Computed values

r2SCAN with HSE06 band edges run on zinc-blende Ge0.5Si0.5, point defect Zr_Ge, at the allowed chemical potentials that minimize its formation energy finished: ΔHf (EF = E_VBM + Eg/2) = 4.00 eV
r²SCAN run on Sc2NiPt2Cu (Ibam, orthorhombic) finished: absolute value of the nuclear quadrupole coupling constant of nickel = 2.97 MHz, highest nuclear quadrupole resonance frequency of nickel = 1.57 MHz, Vzz(Cu) = -0.53 ×10²¹ V/m², EFG asymmetry parameter η at the Cu site = 0.88, absolute value of the nuclear quadrupole coupling constant of copper = 2.81 MHz, highest nuclear quadrupole resonance frequency of copper = 1.58 MHz